1. tetragonal Zr₈AsP₃ in I4mm, tetragonal: r2SCAN meta-GGA volume 18.9 Å³/atom
2. monoclinic Sn₅AlLuCa₂Sr₃O₁₈ in P2₁/m, monoclinic, (011) surface: r2SCAN meta-GGA surface energy 0.97 J/m2
3. rhombohedral Ca₃Sr₃SiS₈ in R-3m, rhombohedral: r2SCAN meta-GGA (remark: without LO-TO splitting) top optical phonon 323 cm-1
4. BaAg2Ga3 in Cmcm: r2SCAN meta-GGA resistivity times mean free path along worst axis 59.8 ×10⁻¹⁶ Ω m²
5. trigonal Ga₈P₃As₂Sb₃ in P3m1, trigonal, Si substitutional on Ga (next to 1 P and 3 Sb), site fraction 1/24: r2SCAN meta-GGA lattice constant a 4.071 Å, lattice constant c 26.75 Å, mean distance from the doped site to its 4 nearest neighbours 2.475 Å, change in volume per atom 0.038 %
6. hexagonal Hf₄C₂SbTe in P-6m2, hexagonal: r2SCAN meta-GGA states at Fermi level with spin-orbit coupling 0.30 per eV per atom
7. pyrochlore Ir₂In₂O₇: r2SCAN meta-GGA nearest neighbours (Ir–O) 1.98 Å, nearest neighbours (In–O) 2.17 Å
8. BaSrCa2S4 in Cmmm: r2SCAN meta-GGA density 3.330 g/cm³, mean distance to the nearest neighbour 2.970 Å, lattice constant a 8.497 Å, lattice constant b 11.99 Å, lattice constant c 4.241 Å, mean distance from Sr to its 6 nearest neighbours 2.941 Å
9. AgPtF6 in P-1: r2SCAN meta-GGA mean Bader charge (Ag) 1.28 e, mean Bader charge (Pt) 2.10 e, mean Bader charge (F) -0.56 e
10. tetragonal Pd₂TiZrSi₂ in I-4, tetragonal: DFT-LDA density of states within about 0.4 eV of the Fermi level 0.840 states/eV per atom
11. monoclinic Rh₆TaZr₅ in C2/m, monoclinic: r2SCAN meta-GGA permittivity at 633 nm (ε1) 5.7, permittivity at 633 nm (ε2) 24
12. trigonal Bi₂LaLi₃ in P-3m1, trigonal, mobile electrons: r²SCAN with spin–orbit coupling (remark: The undoped crystal's own electrons and holes change the coefficient by 10 μV/K or more up to 10¹⁹ per cm³ at 300 K, up to 10²⁰ at 600 K and up to 10²⁰ at 900 K, and the second set's often at heavier doping and lower temperature too. Those values hang on the overlap, and on giving electrons and holes the same relaxation time. r2SCAN can close a real gap. HSE06 gives these bands no gap) highest power factor over relaxation time (with a coefficient of at least 100 microvolt per K, 300 K) 9.0 ×10¹⁰ W/(m K² s), highest power factor over relaxation time (with a coefficient of at least 100 microvolt per K, 600 K) 33 ×10¹⁰ W/(m K² s)
13. monoclinic Sn₂BaS₃ in P2₁/m, monoclinic, mobile electrons: HSE06 with spin–orbit coupling highest power factor over relaxation time (300 K) 7.9 ×10¹⁰ W/(m K² s), highest power factor over relaxation time (600 K) 12 ×10¹⁰ W/(m K² s), highest power factor over relaxation time (900 K) 15 ×10¹⁰ W/(m K² s)
14. orthorhombic Pb₆WO₁₂B₂ in Cmcm, orthorhombic: HSE06 hybrid DFT calculated band gap 3.20 eV
15. hexagonal TiZnO₃, Al substitutional on Ti, optimal growth conditions for forming the defect: r²SCAN with HSE06 band edges formation energy with Fermi level at valence band top (charge +1) 1.40 eV, formation energy with Fermi level at valence band top (charge 0) 2.18 eV, formation energy with Fermi level at valence band top (charge -1) 3.01 eV
16. film of MgCu₂(110) on In₂O₃(110): r²SCAN+rVV10 shortest distance across 1.93 Å, interface dipole -0.185 eV
17. triclinic WNbO₄ in P-1, triclinic: r2SCAN meta-GGA energy of formation -2.41 eV/atom
18. monoclinic CsSbS₂ in P2₁/c, monoclinic: r²SCAN+rVV10 and r²SCAN electron Frohlich coupling 3.51, electron polaron binding 71 meV, mean longitudinal polar phonon 20 meV
19. monoclinic CdZn₂MgTe₂Se₂ in Pm, monoclinic: GGA-PBEsol calculated band gap 0.57 eV
20. rock-salt TbP, p-type carriers: HSE06 hybrid DFT highest power factor over relaxation time (300 K) 2.7 ×10¹⁰ W/(m K² s), highest power factor over relaxation time (600 K) 8.1 ×10¹⁰ W/(m K² s), highest power factor over relaxation time (900 K) 14 ×10¹⁰ W/(m K² s)
21. tetragonal Ga₂CuAsTe₂ in I-4m2, tetragonal, p-type carriers: HSE06 with spin–orbit coupling highest power factor over relaxation time (300 K) 5.2 ×10¹⁰ W/(m K² s), highest power factor over relaxation time (600 K) 19 ×10¹⁰ W/(m K² s), highest power factor over relaxation time (900 K) 40 ×10¹⁰ W/(m K² s)
22. tetragonal Hf₃Si₂ in P4/mbm, tetragonal: optB88-vdW energy of formation -0.73 eV/atom
23. hexagonal Nb₄C₂BiS in P-6m2, hexagonal: r2SCAN meta-GGA states at the Fermi level per eV per atom of its element (Nb 4d) 0.81, states at the Fermi level per eV per atom of its element (C 2p) 0.076, states at the Fermi level per eV per atom of its element (Bi 6s) 0.032, states at the Fermi level per eV per atom of its element (Bi 6p) 0.41, states at the Fermi level per eV per atom of its element (S 3p) 0.094
24. rhombohedral BiKTe in R-3m, rhombohedral: optB86b-vdW energy of formation -0.47 eV/atom
25. orthorhombic In₄Ir₂Zr₅ in Pbam, orthorhombic: r2SCAN meta-GGA states at the Fermi level per eV per atom of its element (Zr 4d) 0.31, states at the Fermi level per eV per atom of its element (Ir 5d) 0.22, states at the Fermi level per eV per atom of its element (In 5s) 0.016, states at the Fermi level per eV per atom of its element (In 5p) 0.11
26. cubic U₃SrRb₄S₁₂ in Im-3m, cubic: r²SCAN shifted to the HSE06 gap with spin–orbit coupling refractive index at long wavelengths 2.94, electronic permittivity 8.65, refractive index at 589 nm 2.54, onset of direct absorption at 1 per μm 1.05 eV, calculated onset above band gap 0.04 eV, onset of direct absorption at 10 per μm 1.15 eV
27. TiN(001) on Zr-ended ZrB2(0001) (aluminium diboride structure): r²SCAN+rVV10 work of separation 2.86 J/m², work of adhesion (at most twice the metal's surface energy) 2.86 J/m², spacing 2.30 Å
28. orthorhombic SnZn₆Ag₆ in Immm, orthorhombic: r2SCAN meta-GGA states at the Fermi level per eV per atom of its element (Ag 4d) 0.034, states at the Fermi level per eV per atom of its element (Zn 3d) 0.005, states at the Fermi level per eV per atom of its element (Sn 5s) 0.088, states at the Fermi level per eV per atom of its element (Sn 5p) 0.40
29. monoclinic CuGe₂P₃ in Cc, monoclinic, p-type carriers: r²SCAN with spin–orbit coupling (remark: The undoped crystal's own electrons and holes change the coefficient by 10 μV/K or more up to 10¹⁸ per cm³ at 300 K, up to 10¹⁹ at 600 K and up to 10²⁰ at 900 K, and the second set's often at heavier doping and lower temperature too. Those values, of which some even have their sign reversed, hang on the gap, and on giving electrons and holes the same relaxation time. r2SCAN usually makes a gap too narrow. HSE06 gives these bands a gap of 0.64 eV) highest power factor over relaxation time (300 K) 8.5 ×10¹⁰ W/(m K² s), highest power factor over relaxation time (600 K) 25 ×10¹⁰ W/(m K² s), highest power factor over relaxation time (900 K) 45 ×10¹⁰ W/(m K² s)
30. Ti2MnPt in P4/mmm: r2SCAN meta-GGA unscreened plasma energy of free electrons 5.34 eV, least unscreened plasma energy over polarisations 4.97 eV, lowest plasmon 13.57 eV, plasmonic quality −ε1/ε2 at 633 nm 0.27, sunlight absorbed by an opaque piece 37 %, daylight through a 10 nm film 34 %
31. orthorhombic RhTiP in Pnma, orthorhombic: r2SCAN meta-GGA plasma frequency 1.12 eV, rms Fermi velocity 2.30 ×10⁵ m/s, resistivity times mean free path 95.3 ×10⁻¹⁶ Ω m², lowest plasma frequency 1.04 eV, highest plasma frequency 1.21 eV, resistivity times mean free path along best axis 86.7 ×10⁻¹⁶ Ω m²
32. orthorhombic Al₅Ag₅La₂ in Pmmm, orthorhombic: r2SCAN meta-GGA interband ε2 (0.5 eV) 34, interband ε2 (0.75 eV) 18, interband ε2 (1 eV) 16, interband ε2 (1.25 eV) 19, interband ε2 (1.5 eV) 25, interband ε2 (2 eV) 23